Measurements on SnI2 (monoclinic, C2/m) find a formation enthalpy of -0.497 eV/atom. Within r2SCAN+rVV10, SnI2 (space group P42/mmc) is found to have an enthalpy of formation of -0.5 eV per atom. Within r2SCAN meta-GGA, YbAs2O4Cl (space group Pnc2) is found to have an enthalpy of formation of -2.0 eV per atom. Within DFT (PBE), Co2NiIrAl4 (space group P4/mmm) (1 + 1 superlattice) (remark: doubtful: it includes the strain energy of another functional's geometry) is found to have an enthalpy of formation of -0.7 eV per atom. Within r2SCAN0, Cs2LiLaF6 (space group Fm-3m) is found to have an enthalpy of formation of -3.6 eV per atom. Hf2WC3 (space group C2/m) was studied in r2SCAN meta-GGA, where its enthalpy of formation equals -0.7 eV per atom. Within PET-OMat-S (machine-learned potential), RhPtCu2 (space group P4/mmm) is found to have an enthalpy of formation of 0.0 eV per atom. Within r2SCAN meta-GGA, La2Fe5Ni12 (space group P63/mmc) is found to have an enthalpy of formation of -0.1 eV per atom. As measured, Na3Sb (P63/mmc) has a formation enthalpy of -197.6 kJ/mol, or -0.512 eV/atom. Na3As-type sodium antimonide was studied in DFT (PBEsol), where its enthalpy of formation equals -0.4 eV per atom. Within r2SCAN+rVV10, CdInAsS (space group R3m) is found to have an enthalpy of formation of -0.6 eV per atom. Within r2SCAN+rVV10, GeSeS (space group Pmmn) is found to have an enthalpy of formation of -0.3 eV per atom. Within r2SCAN meta-GGA, MgPdZn2 (space group F-43m) is found to have an enthalpy of formation of -0.4 eV per atom. TiNiSi-type LaPtSn (space group Pnma) was studied in r2SCAN meta-GGA, where its enthalpy of formation equals -1.1 eV per atom. Within r2SCAN+rVV10, GeSi3As (space group P-3m1) is found to have an enthalpy of formation of 0.0 eV per atom. Within r2SCAN meta-GGA, ZrV2O7 (zirconium vanadate) (space group Pnnm) is found to have an enthalpy of formation of -2.9 eV per atom. PdSe2 (palladium diselenide) (space group Pa-3) was studied in r2SCAN+rVV10, where its enthalpy of formation equals -0.3 eV per atom. Within r2SCAN+U, Cs3Cr2Cl9 (space group R3m) is found to have an enthalpy of formation of -1.9 eV per atom. Experimentally, Li2O2 (P63/mmc) has a formation enthalpy of -151.9 kcal/mol (298 K). hexagonal Li2O2 (space group P63/mmc) was studied in r2SCAN meta-GGA, where its enthalpy of formation equals -1.5 eV per atom. Within HSEsol, In2AlP3 (space group Cmc21) is found to have an enthalpy of formation of -0.4 eV per atom. Within r2SCAN meta-GGA, Li5OBr3 (space group P4/mmm) is found to have an enthalpy of formation of -1.7 eV per atom. Rh2Te (space group I4/mmm) was studied in DFT (PBE), where its enthalpy of formation equals -0.2 eV per atom. Within r2SCAN+rVV10, NbI2Cl3 (space group C2221) is found to have an enthalpy of formation of -1.1 eV per atom. Within r2SCAN+rVV10, Ta2NiTe3 (space group C2/m) is found to have an enthalpy of formation of -0.4 eV per atom. Within r2SCAN meta-GGA, Be6Nb2VN9 (space group P1) is found to have an enthalpy of formation of -1.1 eV per atom. Within r2SCAN meta-GGA, LiMnNiGe (space group F-43m) is found to have an enthalpy of formation of -0.3 eV per atom.